Computed values

scandium gallium bismuth nitride (Sc4GaBiN) (Cmcm) | r²SCAN | total spin moment (SOC included) 0.79 μB per formula unit
BaSrCu2O4 (Amm2) | r2SCAN and HSE06 | static dielectric constant 13.3
Zn2AlO2N (Cmc2_1), point defect Co_{Zn} | r2SCAN with HSE06 band edges (remark: further charges may be stable) | luminescence band width at 300 K for capture of an electron by the defect with charge +1 0.57 eV
neodymium iron oxide (Nd3FeO6) (Cmc2_1), T = 600 K | r2SCAN+U | a-axis lattice thermal conductivity 2.2 W/(m·K) | phonon thermal conductivity along b 2.0 W/(m·K) | lattice part of the thermal conductivity along c 2.9 W/(m·K)
Ac2AsH2I (P-3m1) | r²SCAN | calculated Eg 1.96 eV
YIr2Al9 (I41/amd) | r²SCAN | mean net atomic charge of Y from Bader analysis 1.61 e | mean net atomic charge of Ir from Bader analysis -5.59 e | mean net atomic charge of Al from Bader analysis 1.06 e
CaTa2O(P4O13)(P2O7) (C2/m), point defect Ca_{Ta}, Wyckoff position 4g (0, 0.24, 0) | r2SCAN with HSE06 band edges (remark: further charges may be stable) | emission FWHM at 300 K for hole capture in charge state -3 0.52 eV
Au-Pd-Ag-Sn compound AuPd2AgSn2 (P3m1) | LDA | calculated Eg 0.00 eV
Pd-Au-Zn compound Pd4Au5Zn2 (P2/m) | r²SCAN | total DOS at the Fermi energy calculated with SOC 0.28 per eV per atom
Ti-Ir-Zn compound Ti5Ir6Zn (Immm), (001) face, t_film = 6.2 Å | HSE12s | mean density of states in a window of roughly ±0.2 eV centred on EF 0.756 states/eV per atom
hafnium chromium boride (Hf2CrB6) (P6/mmm) | r2SCAN + SOC | MAE per unit volume -0.35 MJ/m³ | E_MCA -0.19 meV per magnetic atom | spin-only saturation magnetization μ₀M_s 0.31 T
La3MgAlS7 (P63) | r2SCAN+rVV10 | net magnetization 0.00 μ_B/atom
R-3 CaSnO3(01-12) on I41/amd GdVO4(110) | r2SCAN+rVV10 | ideal work of separation 0.941 J m-2 | shortest nearest-neighbor distance across the interface 2.10 angstrom | dipole-induced potential shift at the interface -1.58 eV
Mg14Ti7O12N9 (P-3m1) | r²SCAN | V/N 9.4 Å³ per atom
Au (111)/1L-WSSe (Se side down) | r2SCAN+rVV10 | work of adhesion W_adh for rigid separation 0.603 J m-2 | interfacial separation d_int 2.969 angstrom | work function Φ of the contact 5.249 eV | vacuum level (VL) shift due to the added sheet -0.131 eV
trigonal lanthanum(III) fluoride, mobile holes (h⁺) | r2SCAN + SOC | absolute Seebeck coefficient S(T = 300 K) at doping level N = 1e+18 cm⁻³ 633 uV/K | absolute Seebeck coefficient S(T = 300 K) at doping level N = 1e+19 cm⁻³ 436 uV/K | absolute Seebeck coefficient S(T = 300 K) at doping level N = 1e+20 cm⁻³ 247 uV/K | absolute Seebeck coefficient S(T = 300 K) at doping level N = 1e+21 cm⁻³ 116 uV/K
K4SSe (R-3m) | PBEsol | elastic constant C33 30.12 GPa | elastic constant C44 10.18 GPa | Poisson's ratio (Voigt–Reuss–Hill average) 0.287 | longitudinal acoustic velocity (polycrystalline average) 3.832 km/s | transverse sound velocity vt of the polycrystalline aggregate 2.095 km/s | θD from the mean sound velocity 212.8 K
strontium yttrium iron oxide (Sr3YFeO6) (R-3c) | r2SCAN+U | K0 112 GPa
SrSi2 (R-3m) | HSE06 (remark: doubtful: it includes the strain energy of another functional's geometry) | E − E(I41/amd) -19.08 meV atom⁻¹
Na2SrGeI6 (R3) | PET-OMat-S (machine-learned potential) | V/N 40.8 Å³ per atom
Fe-Ir-Al compound Fe5IrAl6 (Cmmm) | r²SCAN | mean Bader atomic volume of iron 17.2 Å3 | mean Bader atomic volume of iridium 27.6 Å3 | mean Bader atomic volume of aluminum 6.6 Å3
Bi2TeSI2 (Pm) | r2SCAN+rVV10 shifted to the HSE06 gap | calculated absorption onset energy minus bandgap 0.31 eV | photon energy hν at the 10 per micron onset of direct absorption 2.58 eV | linear absorption coefficient (direct transitions, 589 nm) 0.00 per μm | ideal solar conversion efficiency of a 0.5 micron thick PV cell without phonon-assisted absorption 15.8 %
yttrium molybdenum nitride (YMoN3) (Ama2) | LDA | ΔHf -1.22 eV atom⁻¹
HgBeTe2 (Pna21) | r2SCAN and r2SCAN+rVV10 | highest linear electro-optical (Pockels) coefficient 8.03 pm/V | (n³r)_max 232 pm/V | largest n³r divided by the dielectric constant along the field 16.3 pm/V